DFT (r2SCAN) gives tetragonal ZrPtCu (space group I4mm, tetragonal) an ε2^inter(3 eV) of 13 and an ε2^inter(5 eV) of 13.
DFT (r2SCAN) gives SrRuN3 (space group P2/m) an ε2^inter(3 eV) of 6.5 and an ε2^inter(5 eV) of 4.4.
DFT (r2SCAN) gives hexagonal YbNi2Zn3 (space group P6/mmm, hexagonal) an ε2^inter(0.5 eV) of 106, an ε2^inter(0.75 eV) of 58, an ε2^inter(1 eV) of 37, an ε2^inter(1.25 eV) of 20, an ε2^inter(1.5 eV) of 14 and an ε2^inter(2 eV) of 12.
DFT (r2SCAN) predicts that orthorhombic CaScGa2 (space group Amm2, orthorhombic) has an ε2^inter(0.5 eV) of 32, an ε2^inter(0.75 eV) of 20, an ε2^inter(1 eV) of 19, an ε2^inter(1.25 eV) of 34, an ε2^inter(1.5 eV) of 21 and an ε2^inter(2 eV) of 17.